Simulation summary

Calculations on CsRbHgBr4 (space group P21/m) with r²SCAN+rVV10 yield an electron band mass of 0.53 m₀.
With DFT (r2SCAN), we obtain for Rh2RuO6 (space group P42/mnm, tetragonal) a ρ of 7.16 g cm⁻³, an energy above the convex hull of competing phases of -8 meV atom⁻¹, a cohesive energy of 4.87 eV/atom and a Fermi-level density of states of 0.35 per eV per atom.
With DFT (r2SCAN), we obtain for ZnInPS (space group R3m, rhombohedral) (remark: signs depend on the cell's orientation) an ionic contribution to the electro-optic coefficient r33 of 0.53 pm/V, an ionic contribution to the electro-optic coefficient r22 of 0.21 pm/V, an ionic contribution to the electro-optic coefficient r51 of 0.34 pm/V and an ionic contribution to the electro-optic coefficient r13 of 0.09 pm/V.
With r²SCAN and r²SCAN+rVV10, we obtain for BiGaTe (space group Cm) (remark: signs depend on the cell's orientation) a r11 of 5.38 pm/V, a r31 of 2.26 pm/V, a r13 of 1.82 pm/V, a r62 of -1.63 pm/V, a r51 of 1.38 pm/V and a r23 of 1.35 pm/V.
With r²SCAN+rVV10, we obtain for melt-quenched amorphous Sb34P14Te52 (remark: a learned potential made the glass; this method failed its lab check; its conductivities tend to be low) a κAF(600 K) of 0.166 W/m-K.
Calculations on Zr6CuSe2 (space group P-62m, hexagonal) with DFT (r2SCAN) yield a ρλ along the worst axis of 60.1 ×10⁻¹⁶ Ω m².
Calculations on Ga3AlSe3S (space group P3m1) with DFT (LDA) yield a hole effective mass mh* harmonically averaged over directions of 0.493 m₀.
Calculations on CoGaAl2 (space group Cmcm, orthorhombic) with DFT (r2SCAN) yield a bare Drude plasma energy of 3.11 eV, a smallest eigenvalue of the unscreened plasma frequency tensor of 2.82 eV, an αs (opaque sample) of 43 %, a luminous transmittance T_lum for a 10 nm thin film of 15 % and an average interband ε₂ between 800 and 2500 nm of 37.
With DFT (r2SCAN), we obtain for CaPtGa2O5 (space group Cmcm) a V/N of 14 A^3/atom.
Calculations on a bilayer with WTeSe on top of ZrS2 with r²SCAN+rVV10 with HSE06 band edges (remark: this method failed a lab check: barrier for holes) yield a barrier height for holes going from ZrS2 to WTeSe of -1.49 eV.
Calculations on C32H34N4O6 (space group P-1) with r²SCAN+rVV10 yield a computed minimum direct band gap of 1.79 eV.
Calculations on LiSr2CuO4 (space group P4/mmm, tetragonal) (on the lattice of LiSr2AgO4) with DFT (r2SCAN) (remark: without LO-TO splitting) yield a highest-frequency Γ mode without LO–TO splitting of 544 cm^-1.
With DFT (r2SCAN), we obtain for MgZr3N (space group Pmmm, orthorhombic) an a of 3.329 angstrom, a b of 4.427 angstrom and a c-axis length of 6.490 angstrom.
With r²SCAN with HSE06 band edges, we obtain for a V(O) center in YOF (space group P21/c, monoclinic) (in the growth that favours it most) (remark: further charges may be stable) a formation energy at the VBM for charge state +2 of -7.08 eV, a formation energy at the VBM for charge state +1 of -3.76 eV, a formation energy at the VBM for charge state 0 of 0.65 eV, a formation energy at the VBM for charge state -1 of 6.74 eV and a formation energy at the VBM for charge state -2 of 13.04 eV.
With DFT (r2SCAN), we obtain for Ti3NbMn (space group C2/m, monoclinic) a N(EF) of 0.92 per eV per atom.
With DFT (r2SCAN), we obtain for Y2RuAg2 (space group I4/mmm, tetragonal) an average QTAIM atomic volume of Y of 15.4 Å^3, an average QTAIM atomic volume of Ru of 27.5 Å^3 and an average QTAIM atomic volume of Ag of 22.4 Å^3.
With r²SCAN+rVV10, we obtain for BaSnS2 (space group P21/c, monoclinic) (at 300 K) a κL along a of 1.7 W/m-K, a lattice thermal conductivity κl in the b direction of 0.81 W/m-K and a lattice thermal conductivity along the c axis of 1.5 W/m-K.
With DFT-PBEsol, we obtain for BaPdZn2 (space group R-3m, rhombohedral) a lowest optical-branch frequency at the BZ center (negative for an imaginary mode) of 52.75 cm^-1.
Calculations on CsSnI3 (space group P4/mbm) with r²SCAN+rVV10 yield an occupied I 5p band center relative to the valence band maximum of -2.97 eV.
With optB88-vdW, we obtain for Ag2Cu3Zn (space group P4/mmm, tetragonal) a lowest optical-branch frequency at the BZ center (negative for an imaginary mode) of 67.51 cm^-1.
With hybrid DFT (HSE06), we obtain for a Cr(Te) center in SrGeTeO6 (space group P312, trigonal) (remark: further charges may be stable) an E(-/2-) - E_VBM of 3.39 eV, an E_CBM - E(-/2-) of 1.73 eV, an E(2-/3-) - E_VBM of 5.11 eV and an E_CBM - E(2-/3-) of 0.02 eV.
With DFT (r2SCAN), we obtain for Mn12Fe17 (space group I-43m) a NN Mn–Mn separation of 2.29 angstrom, a shortest Mn–Fe distance of 2.41 angstrom and a NN Fe–Fe separation of 2.54 angstrom.
Calculations on a Ga(i) center in BaGaF5 (space group P212121, orthorhombic) with hybrid DFT (HSE06) (remark: further charges may be stable) yield an E(3+/+) - E_VBM of 4.77 eV and an E_CBM - E(3+/+) of 3.77 eV.
With DFT (r2SCAN), we obtain for CdAs2O6 (space group P-31m, trigonal) a first moment of the normalized cadmium partial phonon density of states of 122 cm^-1, a first moment of the normalized arsenic partial phonon density of states of 320 cm^-1 and a first moment of the normalized oxygen partial phonon density of states of 515 cm^-1.
With DFT (r2SCAN), we obtain for Ca2Cu4GeSi3 (space group P-4m2, tetragonal) an average QTAIM atomic volume of Ca of 13.0 Å^3, an average QTAIM atomic volume of Cu of 15.5 Å^3, an average QTAIM atomic volume of Ge of 18.8 Å^3 and an average QTAIM atomic volume of Si of 18.8 Å^3.
With hybrid DFT (HSE06), we obtain for a Li(i) center in melt-quenched amorphous La18.18Hf18.18O63.64 (mean over sites) (remark: this method failed its lab check; a learned potential made the glass; the carrier often lies away from the defect) an E(+/0) - E_VBM of 4.51 eV and an E_CBM - E(+/0) of 0.82 eV.
With DFT (r2SCAN), we obtain for ZrSnO4 (space group C2/c, monoclinic) a stiffness coefficient c11 of 384 GPa, a stiffness coefficient c12 of 102 GPa, a stiffness coefficient c13 of 199 GPa, a stiffness coefficient c22 of 296 GPa, a stiffness coefficient c23 of 125 GPa and a stiffness coefficient c33 of 322 GPa.
With DFT-PBEsol, we obtain for Sr3CaN2Cl2 (space group R-3m) an E_f of -1.5 eV/atom.
Calculations on Y3RuO7 (space group C2221, orthorhombic) with DFT (r2SCAN) yield an effective electron mass in the c direction of 0.59 m₀, a me* along b of 2.6 m₀ and an effective electron mass in the a direction of 7.3 m₀.
Calculations on AuInSTe (space group I212121, orthorhombic) with DFT (r2SCAN) yield a computed band gap of 0.0 eV.
Calculations on Pd5AuSb3 (space group P63/mcm, hexagonal) (at 2.5 GPa) with hybrid DFT (HSE06) yield a V/N of 17 A^3/atom.
Calculations on β-CoGa with r²SCAN+SOC yield a Co orbital moment for magnetization along the c axis of 0.023 Bohr magnetons.